Calculated properties

## Sc2Al (P63/mmc)
r2SCAN meta-GGA results
square root of the c-axis mean-square displacement (MSD) of Sc at 298 K: 0.096 Å
root-mean-square displacement of scandium perpendicular to the c axis at 298 K: 0.095 Å
square root of the c-axis mean-square displacement (MSD) of Al at 298 K: 0.102 Å
root-mean-square displacement of aluminum perpendicular to the c axis at 298 K: 0.089 Å

## lanthanum fluoride sulfide (P6_3/mmc), at 600 K
r2SCAN meta-GGA results
3rd-order/2nd-order force ratio in percent for thermal displacements with classical statistics: 21
four-phonon share of heat-carrying phonon scattering in per cent: 12
coherence contribution to lattice thermal conductivity in percent: 12

## Rb2CoCl4 (Pnma)
r²SCAN+U+rVV10 results
a-axis electron effective mass: 9.8 m0
electron effective mass along [010]: 11 m0

## MnBiS2Cl(010) slab (Pnma), 7.7 Å film
HSE06 hybrid DFT results
remark: not the ground state
surface electron affinity χ: 3.52 eV

## CsCr3S3 (P63/m)
r2SCAN meta-GGA results
mean atomic volume: 23.6 Å3/atom

## LaMgNiZn2 (Imm2)
r2SCAN meta-GGA results
intraband plasma frequency: 5.17 eV
√⟨v_F²⟩: 5.69 ×10⁵ m/s
figure of merit ρ0λ: 10.8 ×10⁻¹⁶ Ω m²
lowest free-carrier plasma energy: 4.74 eV
largest intraband plasma frequency: 5.43 eV
ρλ product along the best axis: 9.71 ×10⁻¹⁶ Ω m²

## hexagonal LaZn5(10-10) on an ilmenite-type CaSnO3(10-14) substrate, fit 2
r²SCAN+rVV10 results
remark: this method failed a lab check: work of separation
interfacial work of separation: 2.08 J m⁻²

## NdSmCl3 (C2/m)
r²SCAN+rVV10 results
E_f: -2.24 eV atom⁻¹

## Ti3Mo2Co (P4/mmm)
WC results
net spin moment: 0.04 Bohr magnetons per atom

## Pb3SnS4 (Amm2)
r2SCAN meta-GGA results
wavenumber of the lowest-lying optical phonon at the Brillouin zone centre (negative if imaginary): -63.64 cm^-1
ε∞ (isotropic average): 12.28
static refractive index n(0) averaged over directions: 3.505

## RbCrS2 (R3m)
PBEsol0 results
remark: doubtful: the step to a band edge, which was taken from another method's bands, may not hold here
calculated bandgap: 3.10 eV

## SrHg2O2Cl2 (P2_1/c), praseodymium dopant on a mercury site (Pr(Hg)), site 4e at 0.4 0.67 0.37, in equilibrium with the phases into which the crystal would decompose
r²SCAN with HSE06 band edges results
remark: further charges may be stable
formation energy in the +1 charge state with the Fermi level at the valence band maximum: -1.38 eV
formation energy in the -1 charge state with the Fermi level at the valence band maximum: 4.41 eV

## Sb2STe2 (Pm), freestanding sheet, 2 layers
DFT-LDA results
reciprocal of the direction-averaged inverse hole effective mass: 1.407 m0

## Ga3B2As5 (I-4m2)
HSE06 hybrid DFT results
calculated minimum direct energy gap: 0.969 eV

## PtRhO4 (I4_1md)
r2SCAN meta-GGA results
E_f: -0.78 eV atom⁻¹

## Ag2ZnSiO4 (Pc), -1.5% biaxial strain in the (001) plane
r2SCAN meta-GGA results
energy relative to the unstrained structure: 1.922 meV per atom
direction-averaged in-plane stress σip (positive for tension): -1.557 GPa